{"formula": "HfZr2NiRu2", "sg": "I4mm", "xc": "r2SCAN meta-GGA", "density of states N(E) averaged over approximately E_F ± 0.4 eV [states/eV per atom]": 0.645, "highest Γ-point phonon frequency of the simulation cell [cm^-1]": 232.1}
{"formula": "GaAl₂N₂P", "sg": "P3m1, No. 156", "case": "neutral interstitial phosphorus, calculated in a cell of 24 atoms", "xc": "optB86b-vdW", "density of states N(E) averaged over approximately E_F ± 0.4 eV [states/eV per atom]": 0.085}
{"formula": "Ba₂CuGa₇", "sg": "Cmm2, No. 35", "case": "indium atom occupying a gallium lattice site (site 2 of 5), 1 out of 21", "xc": "HSE06 hybrid DFT", "remark": "doubtful", "density of states N(E) averaged over approximately E_F ± 0.4 eV [states/eV per atom]": 0.296}
{"formula": "rhodium", "xc": "HSEsol", "density of states N(E) averaged over approximately E_F ± 0.4 eV [states/eV per atom]": 0.885}
{"formula": "Mg₃Gd", "sg": "Fm3̄m, No. 225", "case": "neutral magnesium vacancy (next to 4 Gd and 4 Mg), calculated in a cell of 32 atoms", "xc": "MS0", "remark": "not the ground state", "density of states N(E) averaged over approximately E_F ± 0.4 eV [states/eV per atom]": 0.515, "spin polarization near E_F [%]": 3.83, "maximum site-projected spin moment [μ_B]": 7.101}
{"formula": "Sc3Zr", "sg": "C2/m", "case": "Nb substituting for Sc (site 1 of 3), 1 in 24", "xc": "HSE06 hybrid DFT", "density of states N(E) averaged over approximately E_F ± 0.4 eV [states/eV per atom]": 1.118}
{"formula": "Pd₂Se₃", "sg": "R3̄c, No. 167", "xc": "DFT (PBEsol)", "density of states N(E) averaged over approximately E_F ± 0.4 eV [states/eV per atom]": 0.498}
{"formula": "CaPtPdGa2", "sg": "P4/nmm", "xc": "v2-sregTM", "density of states N(E) averaged over approximately E_F ± 0.4 eV [states/eV per atom]": 0.478}
{"formula": "In₃B₃N₄As₂", "sg": "Amm2, No. 38", "xc": "r2SCAN+rVV10", "remark": "doubtful", "density of states N(E) averaged over approximately E_F ± 0.4 eV [states/eV per atom]": 0.173}
{"formula": "NbW₄S₁₀", "sg": "Cm, No. 8", "case": "neutral sulfur vacancy (site 6 of 10), calculated in a cell of 30 atoms", "xc": "HSE03+SOC", "density of states N(E) averaged over approximately E_F ± 0.4 eV [states/eV per atom]": 0.203}
{"formula": "WCr₂", "sg": "Fd3̄m, No. 227", "case": "neutral chromium vacancy, calculated in a cell of 24 atoms", "xc": "r2SCAN meta-GGA", "density of states N(E) averaged over approximately E_F ± 0.4 eV [states/eV per atom]": 1.050}
{"formula": "TiAl3-type Pd₃In", "sg": "I4/mmm, No. 139", "xc": "SG4", "density of states N(E) averaged over approximately E_F ± 0.4 eV [states/eV per atom]": 0.603}
{"formula": "orthorhombic TiNiSi", "xc": "DFT-LDA", "density of states N(E) averaged over approximately E_F ± 0.4 eV [states/eV per atom]": 0.554}
{"formula": "BaLaBi", "sg": "I4/mmm", "case": "neutral La vacancy, 30-atom cell", "xc": "HSE06 hybrid DFT", "density of states N(E) averaged over approximately E_F ± 0.4 eV [states/eV per atom]": 0.811}
{"formula": "In₆PSb₅", "sg": "Pmmm, No. 47", "xc": "LDA (VWN)", "density of states N(E) averaged over approximately E_F ± 0.4 eV [states/eV per atom]": 0.533}
{"formula": "Nb3Ir", "sg": "Pm-3n", "case": "Re substituting for Nb, 1 in 24", "xc": "r2SCAN meta-GGA", "density of states N(E) averaged over approximately E_F ± 0.4 eV [states/eV per atom]": 0.721}